Calculated properties

* trigonal In$_4$NAs$_3$ in P3m1: PET-MAD-S 1.6 (machine-learned potential) volume of the unit cell (8 atoms) 199.1 Å³
* monoclinic Y$_4$GaInP$_6$ in Cm: r2SCAN volume of the unit cell (24 atoms) 630.4 Å³, volume per atom 26.26 Å³
* orthorhombic K$_3$PS$_2$Se$_2$ in Fmm2: LDA volume of the unit cell (Z = 4) 847.3 Å³
* rhombohedral Al$_2$CuTi in R3m: EAM (force field) volume of the unit cell (hexagonal axes, 12 atoms) 191.1 Å³
* tetragonal Ge$_5$Sn in I$\bar{4}$m2: PBEsol volume of the unit cell 297.4 Å³, number of formula units Z 2
* SrIrCoSi2 in I-4m2: PBEsol volume of the unit cell 166.9 Å³, number of formula units Z 2
* SnMo4S3Se7 in P3m1: r2SCAN+rVV10 volume of the unit cell (Z = 1) 311.3 Å³
* orthorhombic Hg$_3$Se$_2$Te in Pmm2: r2SCAN volume of the unit cell (Z = 2) 377.5 Å³, volume per atom 31.46 Å³
* Zn2LaSbO6 in R-3: PBEsol volume of the unit cell (hexagonal axes) 404.4 Å³, number of atoms in the cell 30
* Ruddlesden–Popper Ta$_2$CaLi$_2$O$_7$ in Pnma: r2SCAN volume of the unit cell 546.2 Å³, number of atoms in the cell 48
* hexagonal Al$_5$C$_3$N in P6$_3$mc: PET-MAD-S 1.6+D3(BJ) (machine-learned potential) volume of the unit cell 201.3 Å³, number of formula units Z 2, volume per atom 11.19 Å³
* tetragonal Bi$_2$ZnSr in I4/mmm: r2SCAN volume of the unit cell 480.0 Å³, number of atoms in the cell 16
* MgCdGe2As4 in P1: PBEsol volume of the unit cell (24 atoms) 594.0 Å³
* orthorhombic ZnSiAsP in I2$_1$2$_1$2$_1$: HSE06 volume of the unit cell (16 atoms) 324.2 Å³, volume per atom 20.26 Å³
* trigonal tin sesquisulfide in P$\bar{3}$m1: r2SCAN+rVV10 volume of the unit cell (5 atoms) 115.8 Å³, volume per atom 23.16 Å³
* orthorhombic Nb$_3$TiB$_4$ in Pmm2: r2SCAN volume of the unit cell (Z = 1) 89.60 Å³
* tetragonal ZrHfN$_2$ in P4/nmm: MACE-MPA-0 (machine-learned potential) volume of the unit cell 95.65 Å³, number of formula units Z 2
* pyrochlore Mn$_2$Gd$_2$O$_7$: r2SCAN volume of the unit cell 997.0 Å³, number of atoms in the cell 88
* hexagonal hafnium nitride in P6$_3$/mmc: LDA volume of the unit cell 44.57 Å³, number of formula units Z 2
* tetragonal In$_2$AuAgS$_4$ in I$\bar{4}$: r2SCAN volume of the unit cell (Z = 2) 390.0 Å³
* rhombohedral Fe$_3$AgNa$_2$O$_6$ in R$\bar{3}$m: r2SCAN+U volume of the unit cell (hexagonal axes) 404.6 Å³, number of atoms in the cell 36, volume per atom 11.24 Å³
* rhombohedral GeAs$_2$Te$_4$ in R$\bar{3}$m: r2SCAN+D4 volume of the unit cell (hexagonal axes) 580.4 Å³, number of atoms in the cell 21
* tetragonal ZnRuLu$_2$ in P4/mmm: r2SCAN volume of the unit cell (8 atoms) 155.6 Å³
* orthorhombic W$_2$VCN$_2$ in Amm2: PET-OMat-S (machine-learned potential) volume of the unit cell 119.2 Å³, number of formula units Z 2, volume per atom 9.931 Å³